## WC-type ruthenium monoboride, (11-20) plane strained biaxially by +3.6%, remaining dimensions unchanged
hybrid DFT (HSE06) results
lowest Γ-point phonon frequency excluding acoustic modes (imaginary reported as negative): 447.5 cm⁻¹

## Ag3Au2La4 in #164
DFT (PBEsol) results
lowest Γ-point phonon frequency excluding acoustic modes (imaginary reported as negative): 40.57 cm⁻¹

## Sc2O in #129
HSE03 results
lowest Γ-point phonon frequency excluding acoustic modes (imaginary reported as negative): 162.8 cm⁻¹

## ZnNaRb2F6 in #225
PET-MAD-S 1.6 (machine-learned potential) results
lowest Γ-point phonon frequency excluding acoustic modes (imaginary reported as negative): 90.61 cm⁻¹

## NaAgGa2Te4 in I-4, -2.25% biaxial strain in the (001) plane
hybrid DFT (HSE06) results
lowest Γ-point phonon frequency excluding acoustic modes (imaginary reported as negative): 27.60 cm⁻¹

## AlRhPd2 in #123
DFT (r2SCAN) results
lowest Γ-point phonon frequency excluding acoustic modes (imaginary reported as negative): 124.3 cm⁻¹

## Al3Co4W in #139
hybrid DFT (HSE06) results
lowest Γ-point phonon frequency excluding acoustic modes (imaginary reported as negative): 175.4 cm⁻¹

## WTiP2 in #164
SevenNet-l3i5 (machine-learned potential) results
lowest Γ-point phonon frequency excluding acoustic modes (imaginary reported as negative): 140.6 cm⁻¹